Simulation summary

BC2V3 [C2], temperature: 1600 / PET-MAD, by classical dynamics at 300 K / linear expansion coefficient α at 300 K from uMLIP molecular dynamics 7.8 ppm/K